## monoclinic SiTeS [P2_1/c]
QSGW with the vertex results
fundamental gap from vertex-corrected quasiparticle self-consistent GW: 3.37 eV
lowest direct QP bandgap (QSGW incl. vertex correction): 3.47 eV

## triclinic YWN2 [P-1]
QSGW with the vertex results
fundamental gap from vertex-corrected quasiparticle self-consistent GW: 0.58 eV
lowest direct QP bandgap (QSGW incl. vertex correction): 0.84 eV